Computed values

Na2Pt in P63/mmc by DFT (PBEsol) → unit cell volume 123.4 Å³, number of formula units Z 2
Fr2Rb5O2Br3 in No. 139 by r2SCAN+rVV10 → unit cell volume (Z = 2) 854.2 Å³